First-principles data

DFT-r2SCAN run on KDP-type NH₆AsO₄ (remark: has imaginary modes) finished: ion-clamped dielectric constant = 2.47, refractive index (RI) = 1.57, birefringence magnitude = 0.088, sub-gap reflectivity R = 0.049, optical polarizability = 8.79 Å³ per formula unit, highest polar longitudinal optical phonon frequency = 3332 cm^-1 [experimental value: refractive index = 1.522 (at 589.3 nm, along c)]
DFT-HSE06 run on Sb₂OS₂ (C2/m, #12) finished: ion-clamped dielectric constant = 7.99, refractive index (RI) = 2.83, birefringence magnitude = 0.582, sub-gap reflectivity R = 0.228, optical polarizability = 18.3 Å³ per formula unit [experimental value: refractive index = 2.74 (kermesite, at 589 nm, middle principal value)]
DFT-HSE06 run on PdInF6 (P-1) finished: ion-clamped dielectric constant = 2.77, refractive index (RI) = 1.66, birefringence magnitude = 0.058, sub-gap reflectivity R = 0.062, optical polarizability = 9.61 Å³ per formula unit
DFT-HSE06 run on CdRhF6 (R-3) finished: ion-clamped dielectric constant = 2.73, refractive index (RI) = 1.65, birefringence magnitude = 0.035, sub-gap reflectivity R = 0.060, optical polarizability = 9.55 Å³ per formula unit
r²SCAN+U+rVV10 and HSE06 run on double perovskite Cs2NaFeCl6 (Fm-3m) finished: ion-clamped dielectric constant = 3.02, ionic permittivity = 3.77, refractive index (RI) = 1.74, birefringence magnitude = 0.000, sub-gap reflectivity R = 0.073, optical polarizability = 26.0 Å³ per formula unit
r²SCAN+U and HSE06 run on WO(PO₄) (P2₁2₁2₁, #19) finished: ion-clamped dielectric constant = 4.18, ionic permittivity = 6.53, refractive index (RI) = 2.04, birefringence magnitude = 0.337, sub-gap reflectivity R = 0.118, optical polarizability = 11.9 Å³ per formula unit
DFT-HSE06 run on tetragonal beta-Bi₂O₃ finished: ion-clamped dielectric constant = 5.39, refractive index (RI) = 2.32, birefringence magnitude = 0.027, sub-gap reflectivity R = 0.158, optical polarizability = 12.3 Å³ per formula unit [experimental value: Bi2O3 (cubic): refractive index = 2.42 (at 589 nm)]
DFT-HSE06 run on BaLa₂Cr₂TiO₉ (Cmmm, #65) finished: ion-clamped dielectric constant = 5.20, refractive index (RI) = 2.28, birefringence magnitude = 0.026, sub-gap reflectivity R = 0.152, optical polarizability = 25.1 Å³ per formula unit
DFT-HSE06 run on CoNb2O6 (Pbcn), on the r2SCAN+D4 structure (remark: on the structure from r²SCAN+D4) finished: ion-clamped dielectric constant = 5.04
DFT-r2SCAN run on BaLa₂GeN₄ (Cmcm, #63) (remark: has imaginary modes) finished: ion-clamped dielectric constant = 7.17, refractive index (RI) = 2.68, birefringence magnitude = 0.113, sub-gap reflectivity R = 0.208, optical polarizability = 22.9 Å³ per formula unit, highest polar longitudinal optical phonon frequency = 759 cm^-1
DFT-HSE06 run on HgC₄N₂H₄Br₂ (C2/m, #12) finished: ion-clamped dielectric constant = 3.53, refractive index (RI) = 1.88, birefringence magnitude = 0.107, sub-gap reflectivity R = 0.093, optical polarizability = 20.0 Å³ per formula unit
DFT-HSE06 run on Bi₃FeMo₂O₁₂ (C2/c, #15), on the r2SCAN structure (remark: on the structure from r²SCAN) finished: ion-clamped dielectric constant = 5.10
DFT-HSE06 run on PdRuF₆ (R-3, #148) finished: ion-clamped dielectric constant = 3.30, refractive index (RI) = 1.82, birefringence magnitude = 0.074, sub-gap reflectivity R = 0.084, optical polarizability = 10.9 Å³ per formula unit
DFT-r2SCAN run on K₂NaTlF₆ (Fm-3m, #225) (remark: has imaginary modes) finished: ion-clamped dielectric constant = 2.10, refractive index (RI) = 1.45, birefringence magnitude = 0.000, sub-gap reflectivity R = 0.034, optical polarizability = 10.5 Å³ per formula unit, highest polar longitudinal optical phonon frequency = 503 cm^-1
DFT-HSE06 run on BaSr2(PO4)2 (R-3m) finished: ion-clamped dielectric constant = 2.94, refractive index (RI) = 1.72, birefringence magnitude = 0.002, sub-gap reflectivity R = 0.070, optical polarizability = 16.3 Å³ per formula unit
r²SCAN+U and PBEsol+U run on La₂CuCoO₆ (R-3, #148) (remark: has imaginary modes) finished: ion-clamped dielectric constant = 22.7, refractive index (RI) = 4.76, birefringence magnitude = 0.001, sub-gap reflectivity R = 0.426, optical polarizability = 24.4 Å³ per formula unit, highest polar longitudinal optical phonon frequency = 587 cm^-1